DFT results

formula, symmetry, functional, result
Rb₆Te₂SeS, "P3, #143", r²SCAN, unit cell volume 416.7 Å³; number of formula units Z 1; volume per atom 41.67 Å³
ThRb₃Cl₇, "Cm, #8", r²SCAN+rVV10, volume of the conventional unit cell (22 atoms) 746.5 Å³; volume per atom 33.93 Å³
Ba2SnS4, Ama2, BEEF-vdW, conventional cell volume (Z = 4) 885.0 Å³
Ga₃Re, "P4₂/mnm, #136", GGA-PBEsol, conventional cell volume 293.0 Å³; number of atoms in the cell 16
Ga₃NPAs, "P3m1, #156", PET-OMAD-S (machine-learned potential), unit cell volume (Z = 1) 107.0 Å³
Nb₆HfMgO₁₁, "P2₁/m, #11", r²SCAN0, cell volume V (38 atoms) 484.9 Å³; volume per atom 12.76 Å³
NiTaAs, "P6₃/mmc, #194", PET-OMat-S (machine-learned potential), unit cell volume (6 atoms) 88.89 Å³
InAuNb₂, "I4/mmm, #139", r²SCAN, cell volume V 145.8 Å³; number of atoms in the cell 8; volume per atom 18.22 Å³